Simulation summary

| Crystal | Symmetry | Case | Method | Remark | Result |
|---|---|---|---|---|---|
| Tl3BSe3 | P21/m | Tl_Se center, site 2e at 0.31 0.25 0.55 | r2SCAN+rVV10 with HSE06 band edges | further charges may be stable | transition level above valence band (+3/+1) 0.46 eV; transition level below conduction band (+3/+1) 0.77 eV; transition level above valence band (+1/0) 1.14 eV; transition level below conduction band (+1/0) 0.10 eV |
| Ag2In2TeSe3 | C2 | v_Ag center | DD-RSH-CAM | - | transition level above valence band (0/-1) 0.05 eV; transition level below conduction band (0/-1) 1.21 eV |
| TaVO5 | P21/c | Ta_i center | r2SCAN with HSE06 band edges | further charges may be stable | transition level above valence band (+5/+4) 2.67 eV; transition level below conduction band (+5/+4) 0.94 eV |
| 3C-carborundum | - | N_C-v_C pair | hybrid DFT (HSE06) | - | transition level above valence band (+3/+2) 1.22 eV; transition level below conduction band (+3/+2) 1.01 eV; transition level above valence band (+2/+1) 1.31 eV; transition level below conduction band (+2/+1) 0.91 eV; transition level above valence band (+1/0) 1.91 eV; transition level below conduction band (+1/0) 0.32 eV |
| ordered Mg0.5Zn0.5Se | R3m | Nd_Zn center | hybrid DFT (HSE06) | 4f levels left out | transition level above valence band (+1/0) 2.73 eV; transition level below conduction band (+1/0) 0.04 eV |
| tribarium silicate | I4/mcm | v_O center, site 4c at 0 0 0 | hybrid DFT (HSE06) | further charges may be stable | transition level above valence band (+2/+1) 2.54 eV; transition level below conduction band (+2/+1) 2.48 eV; transition level above valence band (+1/0) 3.91 eV; transition level below conduction band (+1/0) 1.10 eV |
| cubic diamond (carbon) | - | N_C-P_C pair | hybrid DFT (HSE06) | - | transition level above valence band (+2/+1) 2.06 eV; transition level below conduction band (+2/+1) 3.24 eV; transition level above valence band (+1/0) 2.99 eV; transition level below conduction band (+1/0) 2.31 eV |
| MoTeO6 | R-3 | F_O center | r2SCAN with HSE06 band edges | - | transition level above valence band (+1/-1) 2.71 eV; transition level below conduction band (+1/-1) 0.17 eV |
| SrMgB2O5 | P21/c | Sr_Mg center | r2SCAN with HSE06 band edges | further charges may be stable | transition level above valence band (0/-2) 6.08 eV; transition level below conduction band (0/-2) 0.55 eV |
| Cu2HgSiSe2S2 | Fmm2 | v_S center | DD-RSH-CAM | - | transition level above valence band (+2/0) 0.59 eV; transition level below conduction band (+2/0) 1.12 eV; transition level above valence band (0/-1) 1.51 eV; transition level below conduction band (0/-1) 0.20 eV |
| Ga2TeSe4 | I4/m | As_Se center | r2SCAN+rVV10 with HSE06 band edges | - | transition level above valence band (0/-1) 0.47 eV; transition level below conduction band (0/-1) 1.73 eV |
| O0.6667Ge0.3333 glass | - | Si_Ge center, mean over sites | DFT (r2SCAN) | the same calculation in HSE06 failed its lab check; a learned potential made the glass; only 3 of 6 sites gave a value | transition level above valence band (0/-1) 4.36 eV; transition level above valence band (-1/-2) 3.56 eV |
| NaErO2 | C2/c | O_i center | hybrid DFT (HSE06) | further charges may be stable; 4f levels left out | transition level above valence band (+1/0) 0.41 eV; transition level below conduction band (+1/0) 5.46 eV; transition level above valence band (0/-2) 3.63 eV; transition level below conduction band (0/-2) 2.24 eV |
| MgPd2PtO6 | Cmmm | Pt_Mg center | r2SCAN with HSE06 band edges | - | transition level above valence band (+1/0) 0.47 eV |
| calcia | - | Li_Ca center | r2SCAN with HSE06 band edges | further charges may be stable | transition level above valence band (0/-1) 0.89 eV; transition level below conduction band (0/-1) 4.42 eV |
| ordered Hf0.875Zr0.125O2 | P-1 | Zr_i center | r2SCAN with HSE06 band edges | further charges may be stable | transition level above valence band (+4/+3) 2.94 eV; transition level below conduction band (+4/+3) 2.64 eV; transition level above valence band (+3/+2) 3.60 eV; transition level below conduction band (+3/+2) 1.98 eV; transition level above valence band (+2/+1) 4.06 eV; transition level below conduction band (+2/+1) 1.52 eV |
| corundum (aluminium oxide) | - | Mg_Al-Si_Al pair | DFT (r2SCAN) | - | transition level above valence band (+1/0) -0.15 eV; transition level above valence band (0/-2) 6.59 eV |
| lead zirconate titanate 50/50 | R3m | H_O center, site 9b at 0.17 0.83 0.29 | DD-RSH-CAM | - | transition level above valence band (+1/0) 2.82 eV; transition level below conduction band (+1/0) 1.53 eV |
| ordered Hg0.5Zn0.5Se | Pna21 | Hg_i center | r2SCAN+rVV10 with HSE06 band edges | further charges may be stable | transition level above valence band (+2/+1) 0.78 eV; transition level below conduction band (+2/+1) 0.29 eV; transition level above valence band (+1/0) 0.91 eV; transition level below conduction band (+1/0) 0.16 eV |
| melilite-type Ba2ZnGe2O7 | - | F_O center, site 8f at 0.08 0.18 0.81 | hybrid DFT (HSE06) | - | transition level above valence band (+1/-1) 3.57 eV; transition level below conduction band (+1/-1) 1.47 eV |
| ordered Mg0.5Zn0.5O | Pmc21 | F_O center, site 2a at 0 0.16 0.62 | hybrid DFT (HSE06) | further charges may be stable | transition level above valence band (+1/0) 3.77 eV; transition level below conduction band (+1/0) 0.08 eV |
| Y3Au3Sb4 | I-43d | Au_i center | hybrid DFT (HSE06) | - | transition level above valence band (+1/0) 0.97 eV; transition level below conduction band (+1/0) 0.00 eV |
| zinc(II) oxide | - | Mg_Zn-v_Zn pair | DFT (r2SCAN) | - | transition level above valence band (+1/0) -0.19 eV; transition level above valence band (0/-1) 0.18 eV; transition level above valence band (-1/-2) 0.56 eV |
| CsLiHgTe2 | I-4m2 | La_Hg center | hybrid DFT (HSE06) | - | transition level above valence band (+1/0) 1.49 eV; transition level below conduction band (+1/0) 0.01 eV |